First-principles data

compound, space group, system, method, result
La2AsN, P4/mmm, +2.4% uniaxial strain along [110], PBEsol, V/N 24.2 Å3/atom
Ca3Cu8Zn, R3m, -, r2SCAN, interband part of Im ε(ω) at a photon energy of 0.5 eV 142; interband part of Im ε(ω) at a photon energy of 0.75 eV 60; interband part of Im ε(ω) at a photon energy of 1 eV 36; interband part of Im ε(ω) at a photon energy of 1.25 eV 21; interband part of Im ε(ω) at a photon energy of 1.5 eV 12; interband part of Im ε(ω) at a photon energy of 2 eV 12
AgZnPS4, Pna21, "F on S's site, site 4a at 0.17 0.95 0.85, in the growth that favours it most", r2SCAN with HSE06 band edges, defect formation energy at mid-gap 1.45 eV
Cr3Si-type Mo3Os, -, -, r2SCAN, degree of cancellation of the positive thermal expansivity contribution by negative-γ phonon modes at T = 300 K (r2SCAN meta-GGA) 0.00 %; fully quasi-harmonic mean linear thermal expansivity at T = 300 K computed with r2SCAN 6.8 10⁻⁶/K; high-temperature limit of αK_T calculated with r²SCAN 6.03 MPa/K